DFT results

| formula | space group | case | theory | result |
|---|---|---|---|---|
| hexagonal CaGeMg | P6₃/mmc | - | GGA-PBEsol | basal-plane ρλ 47.66 10⁻¹⁶ Ω m²; ρλ product along [001] 50.19 10⁻¹⁶ Ω m²; Poisson's ratio ν_H in the Hill approximation 0.191; aggregate compressional wave velocity V_P 5.209 km s⁻¹; S-wave velocity of the polycrystalline material 3.220 km s⁻¹; θ_D from elastic constants 374.0 K |
| Au | - | (111) in-plane biaxial strain of -3% | N12 | basal-plane ρλ 8.246 10⁻¹⁶ Ω m²; ρλ product along [001] 8.615 10⁻¹⁶ Ω m²; avg. in-plane stress (+ = tension) -7.454 GPa |
| hexagonal Au₄PdSr | P6̄m2 | - | GGA-PBEsol | basal-plane ρλ 19.98 10⁻¹⁶ Ω m²; ρλ product along [001] 16.34 10⁻¹⁶ Ω m²; Poisson's ratio ν_H in the Hill approximation 0.334; aggregate compressional wave velocity V_P 3.637 km s⁻¹; S-wave velocity of the polycrystalline material 1.817 km s⁻¹; θ_D from elastic constants 223.1 K |
| tetragonal RuZn₂Zr₂ | I4/mmm | - | GGA-PBEsol | basal-plane ρλ 16.14 10⁻¹⁶ Ω m²; ρλ product along [001] 26.52 10⁻¹⁶ Ω m²; Poisson's ratio ν_H in the Hill approximation 0.375; aggregate compressional wave velocity V_P 4.623 km s⁻¹; S-wave velocity of the polycrystalline material 2.068 km s⁻¹; θ_D from elastic constants 270.3 K |
| tetragonal LiPtZn | I4mm | lattice fixed to that of PtAuZn | r²SCAN | basal-plane ρλ 11.11 10⁻¹⁶ Ω m²; ρλ product along [001] 17.57 10⁻¹⁶ Ω m² |
| hexagonal MoNiRu₂ | P6̄m2 | at 1.5 GPa | r²SCAN | basal-plane ρλ 5.453 10⁻¹⁶ Ω m²; ρλ product along [001] 6.594 10⁻¹⁶ Ω m² |
| rhombohedral C₂Nb₂W | R3m | - | GGA-PBEsol | basal-plane ρλ 9.233 10⁻¹⁶ Ω m²; ρλ product along [001] 7.064 10⁻¹⁶ Ω m²; Poisson's ratio ν_H in the Hill approximation 0.279; aggregate compressional wave velocity V_P 6.803 km s⁻¹; S-wave velocity of the polycrystalline material 3.766 km s⁻¹; θ_D from elastic constants 542.4 K |
| TiNi2B2 | I4/mmm | - | GGA-PBEsol | basal-plane ρλ 11.64 10⁻¹⁶ Ω m²; ρλ product along [001] 5.875 10⁻¹⁶ Ω m²; Poisson's ratio ν_H in the Hill approximation 0.251; aggregate compressional wave velocity V_P 8.348 km s⁻¹; S-wave velocity of the polycrystalline material 4.812 km s⁻¹; θ_D from elastic constants 757.1 K |